Formula & Space group & Method & Remark & Result \\
\hline
La₂IrSn₂ & C2/m & DFT-r2SCAN & - & total DOS at the Fermi energy calculated with SOC 0.46 per eV per atom \\
TiBeCd₇Si₇As₁₂P₄ & P1 & B3LYP & - & cell volume per atom 23.8 A^3/atom \\
Nd₂(CN₂)S₂ & C2/m & DFT-HSE06 & 4f levels left out & computed direct band gap 3.79 eV \\
CrBAsO & Pmc2₁ & DFT-r2SCAN & has imaginary modes; may be too low, without LO-TO splitting & highest phonon frequency ω_max 847 1/cm \\